| Crystal | Symmetry | Theory | Electron effective mass m* [m₀] |
|---|---|---|---|
| C6H5N5 | P-1, #2 | r2SCAN+rVV10 | 4.00 |